r2SCAN+rVV10 run on tetragonal cesium silver bismuth iodide (Cs2AgBiI6) in I4/m, no. 87 finished: volume of the unit cell (Z = 2) = 856.8 Å³
PET-OMAD-S (machine-learned potential) run on cubic AgGaMgPt in F-43m, no. 216 finished: volume of the unit cell (Z = 4) = 253.4 Å³
GGA-PBEsol run on double perovskite AgBr6Cs2Sc finished: unit-cell volume = 1276 Å³, number of atoms in the cell = 40
r²SCAN run on monoclinic AlLa2O6Sc in P21/c, no. 14 finished: unit-cell volume (20 atoms) = 241.6 Å³, volume per atom = 12.08 Å³
r²SCAN run on monoclinic AsBr3Cd3 in Pm, no. 6 finished: unit cell volume (7 atoms) = 240.6 Å³
r²SCAN run on cubic BaS3Sn in Pm-3m, no. 221 finished: volume of the conventional unit cell = 128.3 Å³, number of formula units Z = 1
PET-MAD-S 1.6 (machine-learned potential) run on SrAuBi in Cmc21 finished: unit-cell volume (12 atoms) = 359.5 Å³, volume per atom = 29.96 Å³
GGA-PBE run on Ba2LaNi3O7 in Pmmm finished: unit-cell volume (13 atoms) = 179.1 Å³, volume per atom = 13.77 Å³
r²SCAN run on tetragonal La3NZn in P4/mmm, no. 123 finished: volume of the unit cell = 122.4 Å³, number of atoms in the cell = 5
PET-OMat-S (machine-learned potential) run on ZrNbMo2N4 in P2/m finished: volume of the unit cell (8 atoms) = 87.07 Å³
r2SCAN+rVV10 run on In3SbTe3 in Cm finished: volume of the conventional unit cell = 503.6 Å³, number of atoms in the cell = 14
r²SCAN run on tetragonal RhTa in P4/mmm, no. 123 finished: cell volume V (2 atoms) = 31.22 Å³, volume per atom = 15.61 Å³